L12 Pd<sub>3</sub>Au / EAM (force field) / volume of the conventional unit cell (Z = 1) 61.09 Å³
tetragonal ScAlN<sub>2</sub> (space group P4/mmm) / PBEsol / volume of the conventional unit cell 39.66 Å³ / number of formula units Z 1
tetragonal Be<sub>3</sub>Ge<sub>2</sub>SiAs<sub>6</sub> (space group I-42d) / r²SCAN+rVV10 / volume of the conventional unit cell (48 atoms) 927.4 Å³ / volume per atom 19.32 Å³
Ga7AlSe5S3 (space group P3m1) / HSE06+D3 / volume of the conventional unit cell (16 atoms) 383.6 Å³
tetragonal KNaEuNbO<sub>5</sub> (space group P4/nmm) / r2SCAN / volume of the conventional unit cell 264.4 Å³ / number of atoms in the cell 18
monoclinic La<sub>3</sub>B<sub>2</sub>C<sub>2</sub>O<sub>2</sub> (space group C2/m) / PBEsol / volume of the conventional unit cell 259.0 Å³ / number of formula units Z 2 / volume per atom 14.39 Å³
cubic SrSnO3 (space group Pm-3m) / PBE / volume of the conventional unit cell 69.53 Å³ / number of atoms in the cell 5
W3Pb (space group Pm-3n) / r2SCAN / volume of the conventional unit cell 138.6 Å³ / number of atoms in the cell 8
monoclinic Sc<sub>8</sub>AgAu<sub>3</sub>Hg<sub>2</sub>Al<sub>2</sub> (space group Cm) / r2SCAN / volume of the conventional unit cell (32 atoms) 641.9 Å³ / volume per atom 20.06 Å³
orthorhombic Mg<sub>2</sub>CdZn<sub>2</sub>Te<sub>5</sub> (space group Imm2) / PBEsol / volume of the conventional unit cell 624.7 Å³ / number of formula units Z 2
Y2Zr2O7 (space group Pm) / r2SCAN / volume of the conventional unit cell (11 atoms) 143.3 Å³
hexagonal CrWB<sub>4</sub> (space group P6/mmm) / r2SCAN (remark: doubtful) / volume of the conventional unit cell 100.1 Å³ / number of formula units Z 2
orthorhombic LaY<sub>2</sub>Se<sub>3</sub> (space group Immm) / PET-OMAD-S (machine-learned potential) / volume of the conventional unit cell 292.6 Å³ / number of atoms in the cell 12
BeAg2GeSe4 (space group Ama2) / PBEsol / volume of the conventional unit cell (32 atoms) 730.3 Å³ / volume per atom 22.82 Å³
tetragonal MnAl<sub>3</sub> (space group P4<sub>2</sub>/mnm) / r2SCAN / volume of the conventional unit cell 260.0 Å³ / number of atoms in the cell 16 / volume per atom 16.25 Å³
Cs2HgCoCl6 (space group Fm-3m) / r²SCAN+U+rVV10 / volume of the conventional unit cell (40 atoms) 1072 Å³ / volume per atom 26.80 Å³
tetragonal CoAu<sub>2</sub>Ni<sub>2</sub> (space group I4mm) / EAM (force field) / volume of the conventional unit cell (10 atoms) 134.3 Å³
monoclinic WMo<sub>2</sub>SSe<sub>5</sub> (space group Cm) / r²SCAN+D3(BJ) / volume of the conventional unit cell (Z = 2) 361.7 Å³ / volume per atom 20.09 Å³
chalcopyrite ZnSnN<sub>2</sub> / PET-OMat-S (machine-learned potential) / volume of the conventional unit cell (16 atoms) 223.1 Å³ / volume per atom 13.95 Å³
tetragonal AgO (space group P4<sub>2</sub>/mmc) / HSE06 / volume of the conventional unit cell (Z = 2) 58.36 Å³
rhombohedral Ga<sub>2</sub>NAs (space group R3m) / r2SCAN / volume of the conventional unit cell (hexagonal axes, Z = 3) 201.3 Å³
monoclinic C<sub>12</sub>H<sub>11</sub>NO<sub>3</sub> (space group Pc) / r²SCAN+rVV10 / volume of the conventional unit cell 500.0 Å³ / number of atoms in the cell 54 / volume per atom 9.260 Å³
orthorhombic BaZnAuGa<sub>2</sub> (space group Imm2) / PBEsol / volume of the conventional unit cell 217.3 Å³ / number of formula units Z 2
HfZr2SiO8 (space group I-4) / MACE-MPA-0 (machine-learned potential) / volume of the conventional unit cell (Z = 2) 264.7 Å³